According to r²SCAN with HSE06 band edges, nitrogen incorporated on the oxygen sublattice (NO) in cuspidine (Ca4Si2O7F2) (4e Wyckoff site, (x, y, z) = (0.44, 0.23, 0.62)) (remark: further charges may be stable) has an emission linewidth at 300 K for electron capture by the 0 charge state of 0.82 eV.
At the DD-RSH-CAM level, tantalum in an interstitial position (Ta_i) in α-Si3N4 (space group P31c, no. 159) (remark: further charges may be stable) shows an emission linewidth at 300 K for electron capture by the +2 charge state of 0.54 eV.
At the r²SCAN with HSE06 band edges level, sodium incorporated on the strontium sublattice (NaSr) in SrSeO3 (space group P2_1/m, no. 11) (remark: further charges may be stable) shows an emission linewidth at 300 K for electron capture by the 0 charge state of 0.74 eV.
At the r²SCAN with HSE06 band edges level, a nitrogen-site vacancy (VN) in Mg2ZnN2 (space group I4/mmm, no. 139) (remark: further charges may be stable) shows an emission linewidth at 300 K for electron capture by the +2 charge state of 0.34 eV.
According to r²SCAN with HSE06 band edges, arsenic in an interstitial position (As_i) in B-Ta2O5 (space group C2/c, no. 15) (remark: further charges may be stable) has a FWHM at 300 K of the luminescence from hole capture by a centre of charge -1 of 0.57 eV.
At the r²SCAN with HSE06 band edges level, nitrogen incorporated on the sulfur sublattice (NS) in Mg2ZnS3 (space group Cc, no. 9) (crystallographic site 4a located at 0.38, 0.24, 0.62) (remark: further charges may be stable) shows an emission linewidth at 300 K for electron capture by the 0 charge state of 0.48 eV.
According to r²SCAN with HSE06 band edges, nitrogen incorporated on the oxygen sublattice (NO) in orthorhombic perovskite LaGaO3 (8d site (0.23, 0.54, 0.73)) has an emission linewidth at 300 K for electron capture by the 0 charge state of 0.60 eV.
According to r²SCAN+rVV10 with HSE06 band edges, niobium incorporated on the hafnium sublattice (NbHf) in Ba2HfSe2S2 (space group I4/mmm, no. 139) (remark: further charges may be stable) has a FWHM at 300 K of the luminescence from hole capture by a centre of charge 0 of 0.29 eV.
According to r²SCAN with HSE06 band edges, aluminum incorporated on the germanium sublattice (AlGe) in Ba2GeO4 (space group P2_1/c, no. 14) (remark: further charges may be stable) has an emission linewidth at 300 K for electron capture by the 0 charge state of 0.61 eV.
According to r²SCAN with HSE06 band edges, interstitial S in Cu3PS4 (space group Pmn21) (remark: further charges may be stable) has a FWHM at 300 K of the luminescence from hole capture by a centre of charge -1 of 0.25 eV.
At the r²SCAN with HSE06 band edges level, F on O's site in KNaSmTaO5 (space group P4/nmm) (site 8j at 0.02 0.02 0.67) (remark: further charges may be stable) shows a FWHM at 300 K of the luminescence from hole capture by a centre of charge 0 of 0.78 eV.
At the r²SCAN with HSE06 band edges level, La vacancy in La3YO6 (space group R-3) shows an emission linewidth at 300 K for electron capture by the -2 charge state of 0.65 eV.